Crystal	Space group	Case	Method	Remark	Result
wurtzite gallium(III) nitride	P6_3mc	Mn–F complex (Mn_Ga–F_i)	HSE06 hybrid DFT	Mn_Ga–F_i can rearrange into a lower defect; shallow levels aren't counted	maximum stable defect charge q 2 e; most negative stable charge state -2 e
monoclinic zirconium oxide	P2_1/c	Ga–Si complex (GaZr–SiZr)	HSE06 hybrid DFT	the host may rearrange around Ga_Zr–Si_Zr(+2); a level of Ga_Zr–Si_Zr may be missing; shallow levels aren't counted	maximum stable defect charge q 2 e
HfSiO4	I41/amd	F on O's site next to a vacancy of Si	HSE06 hybrid DFT	the host may rearrange around F_O–v_Si(+2); a lower state of F_O–v_Si(+2) may be missing; F_O–v_Si can rearrange into a lower defect; shallow levels aren't counted	maximum stable defect charge q 2 e
beta-Si3N4	P63/m	Si on N's site next to Ti on Si's site	HSE06 hybrid DFT	shallow levels aren't counted	maximum stable defect charge q 3 e
diamond cubic elemental silicon	-	Sb–Te complex (SbSi–TeSi)	HSE06 hybrid DFT	shallow levels aren't counted	maximum stable defect charge q 3 e; most negative stable charge state 0 e